Calculated properties

Al2SiO5 (space group Pnnm) by r²SCAN => rigidity modulus 98 GPa, Young's modulus (Y) 243 GPa; vs lab value: shear modulus 99.1 GPa (andalusite, single crystal, 298 K, isotropic aggregate value); Al2SiO5 (sillimanite, Pnma): Young's modulus 235.9 GPa
Ti₂S₃ (titanium sesquisulfide) (space group #12), spin-paired calculation by r²SCAN => rigidity modulus 60.7 GPa, Young's modulus (Y) 148 GPa
LaPd6Al12 (space group R-3m) by r²SCAN => rigidity modulus 49.5 GPa, Young's modulus (Y) 130 GPa, Poisson ratio (ν) 0.31, crystallographic density D_x 5.65 g/cm3, bulk modulus −V(∂P/∂V) 115 GPa, elastic anisotropy index Aᵁ 0.76
Zn₂CdMgS₄ (space group #121) by r²SCAN => rigidity modulus 25 GPa, Young's modulus (Y) 68 GPa